Task: estimate the r2SCAN+rVV10 result for RbAmS4 (No. 125).
Answer: field gradient Vzz (Rb) -4.85 ×10²¹ V/m², field gradient's asymmetry (Rb) 0.00, quadrupole coupling size (Rb) 15.6 MHz, highest NQR line (Rb) 7.82 MHz, field gradient Vzz (S) 24.4 ×10²¹ V/m² and field gradient's asymmetry (S) 0.19